According to r2SCAN meta-GGA, cubic ytterbium silver antimonide (YbAgSb) (space group F-43m, cubic) has a conventional cell volume (12 atoms) of 307.6 Å³.
At the r2SCAN meta-GGA level, orthorhombic gallium aluminum phosphide (GaAl2P3) (space group Cmc21, orthorhombic) shows a conventional cell volume (24 atoms) of 491.5 Å³.
At the GGA-PBEsol level, monoclinic Ba4GeTeIBr (space group P2/m, monoclinic) shows a conventional cell volume (Z = 1) of 322.4 Å³ and a volume per atom of 40.30 Å³.
According to r2SCAN meta-GGA, cubic sodium copper oxide (NaCu6O8) (space group Fm-3m, cubic) has a conventional cell volume (60 atoms) of 735.6 Å³ and a volume per atom of 12.26 Å³.
According to GGA-PBE, tetragonal Mg2TeSe (space group I-42d, tetragonal) has a conventional cell volume of 487.5 Å³ and a number of formula units Z of 4.
According to r2SCAN meta-GGA, monoclinic Sc6AsP2Se3 (space group C2/m, monoclinic) has a conventional cell volume of 474.2 Å³ and a number of formula units Z of 2.
At the PET-OMAD-S (machine-learned potential) level, tetragonal hafnium germanide (Hf3Ge2) (space group P4/mbm, tetragonal) shows a conventional cell volume (Z = 2) of 183.7 Å³.
According to GGA-PBEsol, tetragonal HfSiO4 (hafnium silicate) (space group I41md, tetragonal) has a conventional cell volume of 243.0 Å³ and a number of formula units Z of 4.